{"formula": "monoclinic Ge5Si3C4", "sg": "Pm, #6", "xc": "GGA-PBE", "unit cell volume [Å³]": 181.1, "number of atoms in the cell": 12, "volume per atom [Å³]": 15.09}
{"formula": "monoclinic AlGa3", "sg": "Cm, #8", "xc": "r²SCAN", "unit cell volume [Å³]": 154.4, "number of atoms in the cell": 8}
{"formula": "BaCu3In", "sg": "I4mm", "xc": "r²SCAN+SOC", "unit cell volume [Å³]": 214.0, "number of formula units Z": 2}
{"formula": "monoclinic Cs3U2O10P", "sg": "C2/c, #15", "xc": "r²SCAN", "unit-cell volume (64 atoms) [Å³]": 1267, "volume per atom [Å³]": 19.80}
{"formula": "orthorhombic Pt6Pd5V", "sg": "Cmmm, #65", "xc": "r²SCAN", "volume of the conventional unit cell (24 atoms) [Å³]": 356.4}
{"formula": "cubic SnZrBa2O6", "sg": "Fm-3m, #225", "xc": "rigid-ion Morse (force field)", "volume of the unit cell [Å³]": 575.8, "number of formula units Z": 4, "volume per atom [Å³]": 14.40}
{"formula": "monoclinic Al4Ni2PtCu", "sg": "C2/m, #12", "xc": "r²SCAN", "cell volume V [Å³]": 203.6, "number of atoms in the cell": 16, "volume per atom [Å³]": 12.72}
{"formula": "Hf3Zr6Ti3Fe2Se4", "sg": "P31m", "xc": "GGA-PBEsol", "conventional cell volume [Å³]": 320.5, "number of formula units Z": 1, "volume per atom [Å³]": 17.80}